Calculated properties

| crystal | space group | functional | remark | result |
|---|---|---|---|---|
| In3GaO6 | Cmc2_1 | r²SCAN | signs depend on the cell's orientation | bare electronic contribution to r13 -0.28 pm/V; bare electronic contribution to r23 -0.24 pm/V; bare electronic contribution to r33 0.41 pm/V; bare electronic contribution to r42 -0.23 pm/V; bare electronic contribution to r51 -0.28 pm/V |
| Sr5(BO3)3Br | C222_1 | r²SCAN | signs depend on the cell's orientation | bare electronic contribution to r41 -0.29 pm/V; bare electronic contribution to r63 -0.28 pm/V; bare electronic contribution to r52 -0.28 pm/V |
| NH4Be2(BO3)F2 | R3 | r2SCAN and r2SCAN+rVV10 | signs depend on the cell's orientation | bare electronic contribution to r33 0.08 pm/V; bare electronic contribution to r22 -0.09 pm/V; bare electronic contribution to r11 0.43 pm/V; bare electronic contribution to r51 0.04 pm/V; bare electronic contribution to r13 0.04 pm/V; bare electronic contribution to r41 0.00 pm/V |
| SeS | C2 | r2SCAN and r2SCAN+rVV10 | signs depend on the cell's orientation | bare electronic contribution to r63 -3.13 pm/V; bare electronic contribution to r22 -1.72 pm/V; bare electronic contribution to r52 -1.88 pm/V; bare electronic contribution to r41 -2.23 pm/V; bare electronic contribution to r12 0.68 pm/V; bare electronic contribution to r43 -0.37 pm/V |
| SrNiTeO6 | P312 | r2SCAN and r2SCAN+U | signs depend on the cell's orientation | bare electronic contribution to r22 -1.83 pm/V; bare electronic contribution to r41 0.00 pm/V |
| BaBi2Ga2O7 | C2 | r²SCAN | signs depend on the cell's orientation | bare electronic contribution to r22 1.22 pm/V; bare electronic contribution to r41 0.28 pm/V; bare electronic contribution to r43 0.39 pm/V; bare electronic contribution to r52 0.28 pm/V; bare electronic contribution to r32 0.46 pm/V; bare electronic contribution to r12 -1.16 pm/V |
| Bi3(Se2O5)(SeO3)3F | P2_1 | r²SCAN | signs depend on the cell's orientation | bare electronic contribution to r22 0.36 pm/V; bare electronic contribution to r61 0.28 pm/V; bare electronic contribution to r52 -0.03 pm/V; bare electronic contribution to r12 0.29 pm/V; bare electronic contribution to r32 0.24 pm/V; bare electronic contribution to r43 0.24 pm/V |
| Mg2ZnS3 | Cc | r²SCAN | signs depend on the cell's orientation | bare electronic contribution to r33 0.90 pm/V; bare electronic contribution to r62 0.59 pm/V; bare electronic contribution to r21 0.59 pm/V; bare electronic contribution to r11 -0.57 pm/V; bare electronic contribution to r42 -0.43 pm/V; bare electronic contribution to r23 -0.44 pm/V |
| AgZn2GaO4 | I-42m | r²SCAN | signs depend on the cell's orientation | bare electronic contribution to r63 -11.2 pm/V; bare electronic contribution to r41 -11.5 pm/V |
| KZnAs | P-6m2 | r2SCAN and r2SCAN+rVV10 | signs depend on the cell's orientation | bare electronic contribution to r22 -4.03 pm/V |
| ullmannite-type IrSbSe | P213 | r²SCAN | signs depend on the cell's orientation | bare electronic contribution to r41 0.04 pm/V |
| calcium monophosphide | P-6m2 | r²SCAN | signs depend on the cell's orientation | bare electronic contribution to r22 1.10 pm/V |
| diniobium pentoxide | P2_12_12_1 | r²SCAN | signs depend on the cell's orientation | bare electronic contribution to r52 -0.11 pm/V; bare electronic contribution to r41 -0.12 pm/V; bare electronic contribution to r63 -0.12 pm/V |
| MgCd2S3 | Cmc2_1 | r²SCAN | signs depend on the cell's orientation | bare electronic contribution to r33 -1.44 pm/V; bare electronic contribution to r23 0.78 pm/V; bare electronic contribution to r42 0.77 pm/V; bare electronic contribution to r51 0.70 pm/V; bare electronic contribution to r13 0.71 pm/V |
| Bi3GaS6 | Cmc21 | r2SCAN and r2SCAN+rVV10 | signs depend on the cell's orientation | bare electronic contribution to r42 -0.99 pm/V; bare electronic contribution to r23 -1.02 pm/V; bare electronic contribution to r33 1.27 pm/V; bare electronic contribution to r51 -0.84 pm/V; bare electronic contribution to r13 -0.82 pm/V |
| hexagonal barium aluminum oxide | P6_3 | r²SCAN | signs depend on the cell's orientation | bare electronic contribution to r41 0.00 pm/V; bare electronic contribution to r51 0.00 pm/V; bare electronic contribution to r13 0.00 pm/V; bare electronic contribution to r33 0.01 pm/V |
| Rb3SmP2S8 | P2_1 | r2SCAN and r2SCAN+rVV10 | signs depend on the cell's orientation | bare electronic contribution to r32 -0.18 pm/V; bare electronic contribution to r22 0.22 pm/V; bare electronic contribution to r52 0.16 pm/V; bare electronic contribution to r63 0.15 pm/V; bare electronic contribution to r12 -0.04 pm/V; bare electronic contribution to r61 -0.03 pm/V |
| 10H-zinc monosulfide | - | r²SCAN | signs depend on the cell's orientation | bare electronic contribution to r33 -1.56 pm/V; bare electronic contribution to r51 0.74 pm/V; bare electronic contribution to r13 0.74 pm/V |
| CdSiN2 | Pna2_1 | r²SCAN | signs depend on the cell's orientation | bare electronic contribution to r13 -0.06 pm/V; bare electronic contribution to r42 0.63 pm/V; bare electronic contribution to r33 -0.81 pm/V; bare electronic contribution to r51 -0.05 pm/V; bare electronic contribution to r23 0.62 pm/V |
| MgZnSe2 | R3m | r2SCAN and r2SCAN+rVV10 | signs depend on the cell's orientation | bare electronic contribution to r22 1.52 pm/V; bare electronic contribution to r33 -1.33 pm/V; bare electronic contribution to r13 0.81 pm/V; bare electronic contribution to r51 0.84 pm/V |
| cesium tetraperoxotantalate(V) | I-42m | r²SCAN | signs depend on the cell's orientation | bare electronic contribution to r63 0.57 pm/V; bare electronic contribution to r41 0.56 pm/V |